ZnMnO2 (zinc manganese oxide) [Pmc21], partner: Pt(111); a learned potential, on a structure that it relaxed and DFT didn't; work of adhesion to Pt(111) by a learned potential, on a structure that it relaxed and DFT didn't 1.58 J/m²; wetting ratio with Pt(111) by a learned potential, on a structure that it relaxed and DFT didn't 0.36; energy of the interface with Pt(111) by a learned potential, on a structure that it relaxed and DFT didn't 1.83 J/m²